Simulation summary

Crystal, Space group, Functional, Resistivity rise at 300 K [% per K], Resistivity at 77 K [μΩ cm], Resistivity of 8nm wire along best of three axes at 300 K [μΩ cm], Current weighted mean free path at 300 K [nm], Drude lifetime at 300 K [fs], Electronic thermal conductivity by Wiedemann Franz at 300 K [W/(m K)]
NiBa₂Si₃, "P-62m, no. 189", r²SCAN, 0.37, 9.0, 24, 5.1, 13, 14
In₈NiY₂, "P4/mmm, no. 123", r²SCAN, 0.35, 3.4, 28, 9.5, 11, 41
ullmannite-type NiSbSe, -, PBEsol+SOC, 0.36, 4.7, 66, 8.9, 17, 25
Au₄Sc, "I4/m, no. 87", r²SCAN, 0.35, 2.2, 27, 16, 19, 66
RuDyAsO, "P4/nmm, no. 129", r²SCAN, 0.36, 4.6, 35, 11, 22, 26
CaRh2B2, Fddd, r²SCAN, 0.42, 4.3, 63, 11, 22, 19
Th, Fm-3m, r²SCAN, 0.34, 2.8, 21, 6.0, 7.4, 58
B2 OsTi, "Pm-3m, no. 221", r²SCAN, 0.40, 0.42, 29, 60, 64, 170
Zn₂CuMg₃Y₃, "P-62m, no. 189", r²SCAN, 0.35, 8.1, 33, 4.0, 8.3, 17
InCu₂Y₂, "P4/mbm, no. 127", r²SCAN, 0.35, 8.2, 34, 3.5, 7.3, 17
LiN, "Immm, no. 71", r²SCAN, 0.45, 1.4, 15, 8.7, 15, 33
NbInS₂, "P-6m2, no. 187", r²SCAN, 0.36, 14, 83, 5.4, 7.0, 10
shandite Sn₂Ni₃S₂, -, PBEsol+SOC, 0.36, 7.3, 56, 5.8, 12, 17
Y₅S₇, "C2/m, no. 12", r²SCAN, 0.37, 11, 59, 8.2, 14, 9.5
Bi₃Ba₄, "I-43d, no. 220", r²SCAN, 0.34, 47, 280, 4.1, 9.5, 3.6
BaZnSi, P63/mmc, r²SCAN, 0.37, 9.4, 87, 9.9, 19, 12